Calculated properties

Within r2SCAN meta-GGA, La2RhIn3 (Pmm2, orthorhombic) is found to have a real permittivity ε′ at 633 nm of 0.17 and an imaginary relative permittivity (2nk) at 633 nm of 15. An interstitial H atom in high-temperature clinoenstatite (magnesium metasilicate) (optimal growth conditions for forming the defect) was studied in r2SCAN with HSE06 band edges, where its formation energy with the Fermi level at midgap equals 1.30 eV. Within PBE0, Mg substituting for Al complexed with La substituting for Al in corundum (alumina) (remark: the host may rearrange around La_Al–Mg_Al(+1)) is found to have a (2+/+) CTL above the VBM of 0.61 eV and a (+/0) CTL above the VBM of 1.04 eV. K2MnVBr6 (P21/c, monoclinic) was studied in r2SCAN+U+rVV10, where its atomic volume equals 28 Å³ per atom.